Simulation summary

* Al5Sc [Cmmm]: r2SCAN incompressibility 91 GPa
* AgO7SbSe2 [Cmcm]: r²SCAN+rVV10 nearest-neighbour Se–O distance 1.66 Å, nearest-neighbour Sb–O distance 1.93 Å, nearest-neighbour Ag–O distance 2.44 Å
* Ag4SiS4 [C2]: r2SCAN electric field gradient Vzz at Si -1.01 ×10²¹ V/m², ηQ(Si) 0.29
* calcium tungstate (CaWO4) [P2/c], (001) facet, outermost layer O, subsurface O: r2SCAN occupied surface-state energy referenced to the valence band top 0.14 eV, isotropic part of the surface stress tensor (positive for tension) 2.6 N/m